Computed values

| crystal | space group | functional | result |
|---|---|---|---|
| Mg4B6O12S | I-43m | r2SCAN meta-GGA | wavenumber of the most intense Raman band 375 cm⁻¹; area percentage of the strongest Raman peak 23; Raman efficiency (strongest line) 3.6 ×10⁻⁹ per cm per sr; total Raman efficiency S_tot 15 ×10⁻⁹ per cm per sr; isotropic average of the electronic dielectric tensor 2.84 |
| ordered Mg0.5Cd0.5Te | P3m1 | r2SCAN+rVV10 and r2SCAN | wavenumber of the most intense Raman band 116 cm⁻¹; area percentage of the strongest Raman peak 45; Raman efficiency (strongest line) 92 ×10⁻⁹ per cm per sr; total Raman efficiency S_tot 200 ×10⁻⁹ per cm per sr; isotropic average of the electronic dielectric tensor 6.02 |
| YRh3Si2 | P6/mmm | r2SCAN meta-GGA | wavenumber of the most intense Raman band 337 cm⁻¹ |
| strontium bromate | Cc | r2SCAN meta-GGA | wavenumber of the most intense Raman band 838 cm⁻¹; area percentage of the strongest Raman peak 14; Raman efficiency (strongest line) 120 ×10⁻⁹ per cm per sr; total Raman efficiency S_tot 850 ×10⁻⁹ per cm per sr; isotropic average of the electronic dielectric tensor 2.89 |
| AgIn3Se5 | P1 | r2SCAN+rVV10 and r2SCAN | wavenumber of the most intense Raman band 147 cm⁻¹; area percentage of the strongest Raman peak 29; Raman efficiency (strongest line) 5400 ×10⁻⁹ per cm per sr; total Raman efficiency S_tot 18000 ×10⁻⁹ per cm per sr; isotropic average of the electronic dielectric tensor 7.53 |
| Rb2HgF4 | I4/mmm | r2SCAN meta-GGA | wavenumber of the most intense Raman band 335 cm⁻¹; area percentage of the strongest Raman peak 89; Raman efficiency (strongest line) 94 ×10⁻⁹ per cm per sr; total Raman efficiency S_tot 110 ×10⁻⁹ per cm per sr; isotropic average of the electronic dielectric tensor 2.37 |
| Cu4TiSe4 | I-42m | r2SCAN meta-GGA | wavenumber of the most intense Raman band 244 cm⁻¹; area percentage of the strongest Raman peak 47; Raman efficiency (strongest line) 12000 ×10⁻⁹ per cm per sr; total Raman efficiency S_tot 24000 ×10⁻⁹ per cm per sr; isotropic average of the electronic dielectric tensor 9.78 |
| yttrium oxycyanamide | P-3m1 | r2SCAN meta-GGA | wavenumber of the most intense Raman band 222 cm⁻¹; area percentage of the strongest Raman peak 49; Raman efficiency (strongest line) 340 ×10⁻⁹ per cm per sr; total Raman efficiency S_tot 690 ×10⁻⁹ per cm per sr; isotropic average of the electronic dielectric tensor 3.80 |
| Ni2VGa | Fm-3m | r2SCAN meta-GGA | wavenumber of the most intense Raman band 139 cm⁻¹ |
| MgTiIrAl | F-43m | r2SCAN meta-GGA | wavenumber of the most intense Raman band 280 cm⁻¹; area percentage of the strongest Raman peak 86; Raman efficiency (strongest line) 6500 ×10⁻⁹ per cm per sr; total Raman efficiency S_tot 7500 ×10⁻⁹ per cm per sr; isotropic average of the electronic dielectric tensor 18.96 |
| elpasolite Rb2NaAlF6 | - | r2SCAN meta-GGA | wavenumber of the most intense Raman band 531 cm⁻¹; area percentage of the strongest Raman peak 60; Raman efficiency (strongest line) 5.5 ×10⁻⁹ per cm per sr; total Raman efficiency S_tot 9.2 ×10⁻⁹ per cm per sr; isotropic average of the electronic dielectric tensor 2.04 |
| AgMg2GaSe4 | I-42m | r2SCAN+rVV10 and r2SCAN | wavenumber of the most intense Raman band 199 cm⁻¹; area percentage of the strongest Raman peak 32; Raman efficiency (strongest line) 630 ×10⁻⁹ per cm per sr; total Raman efficiency S_tot 2000 ×10⁻⁹ per cm per sr; isotropic average of the electronic dielectric tensor 5.54 |
| TiTe | P63/mmc | r2SCAN meta-GGA | wavenumber of the most intense Raman band 120 cm⁻¹ |
| Ba3Er4O9 | R32 | r2SCAN meta-GGA | wavenumber of the most intense Raman band 326 cm⁻¹; isotropic average of the electronic dielectric tensor 3.92 |
| RbNd2CuS4 | Cmcm | r2SCAN meta-GGA | wavenumber of the most intense Raman band 122 cm⁻¹; area percentage of the strongest Raman peak 28; Raman efficiency (strongest line) 690 ×10⁻⁹ per cm per sr; total Raman efficiency S_tot 2400 ×10⁻⁹ per cm per sr; isotropic average of the electronic dielectric tensor 5.89 |
| LiAlSi | F-43m | r2SCAN meta-GGA | wavenumber of the most intense Raman band 355 cm⁻¹; area percentage of the strongest Raman peak 58; Raman efficiency (strongest line) 720 ×10⁻⁹ per cm per sr; total Raman efficiency S_tot 1300 ×10⁻⁹ per cm per sr; isotropic average of the electronic dielectric tensor 13.26 |
| Sr6CaSn(BO3)6 | R-3 | r2SCAN meta-GGA | wavenumber of the most intense Raman band 360 cm⁻¹; area percentage of the strongest Raman peak 24; Raman efficiency (strongest line) 35 ×10⁻⁹ per cm per sr; total Raman efficiency S_tot 150 ×10⁻⁹ per cm per sr; isotropic average of the electronic dielectric tensor 3.01 |
| sinhalite (MgAlBO4) | - | r2SCAN meta-GGA | wavenumber of the most intense Raman band 749 cm⁻¹; area percentage of the strongest Raman peak 15; Raman efficiency (strongest line) 4.7 ×10⁻⁹ per cm per sr; total Raman efficiency S_tot 31 ×10⁻⁹ per cm per sr; isotropic average of the electronic dielectric tensor 2.82 |
| Ag5ScF8 | C2 | r2SCAN meta-GGA | wavenumber of the most intense Raman band 51 cm⁻¹; area percentage of the strongest Raman peak 14; Raman efficiency (strongest line) 23 ×10⁻⁹ per cm per sr; total Raman efficiency S_tot 160 ×10⁻⁹ per cm per sr; isotropic average of the electronic dielectric tensor 3.18 |
| y-yttrium pyrosilicate | - | r2SCAN meta-GGA | wavenumber of the most intense Raman band 927 cm⁻¹; area percentage of the strongest Raman peak 15; Raman efficiency (strongest line) 21 ×10⁻⁹ per cm per sr; total Raman efficiency S_tot 140 ×10⁻⁹ per cm per sr; isotropic average of the electronic dielectric tensor 3.08 |
| Mg2ZnO3 | Cc | r2SCAN meta-GGA | wavenumber of the most intense Raman band 431 cm⁻¹; area percentage of the strongest Raman peak 11; Raman efficiency (strongest line) 3.3 ×10⁻⁹ per cm per sr; total Raman efficiency S_tot 31 ×10⁻⁹ per cm per sr; isotropic average of the electronic dielectric tensor 3.21 |
| CaZr(SO4)3 | R3c | r2SCAN meta-GGA | wavenumber of the most intense Raman band 1246 cm⁻¹; area percentage of the strongest Raman peak 15; Raman efficiency (strongest line) 43 ×10⁻⁹ per cm per sr; total Raman efficiency S_tot 280 ×10⁻⁹ per cm per sr; isotropic average of the electronic dielectric tensor 2.48 |
| ScSe2 | C2/m | r2SCAN meta-GGA | wavenumber of the most intense Raman band 275 cm⁻¹; area percentage of the strongest Raman peak 29; Raman efficiency (strongest line) 5700 ×10⁻⁹ per cm per sr; total Raman efficiency S_tot 20000 ×10⁻⁹ per cm per sr; isotropic average of the electronic dielectric tensor 8.92 |
| ordered Bi2Se1.5S1.5 | Pmc21 | r2SCAN+rVV10 and r2SCAN | wavenumber of the most intense Raman band 174 cm⁻¹; area percentage of the strongest Raman peak 20; Raman efficiency (strongest line) 19000 ×10⁻⁹ per cm per sr; total Raman efficiency S_tot 95000 ×10⁻⁹ per cm per sr; isotropic average of the electronic dielectric tensor 13.60 |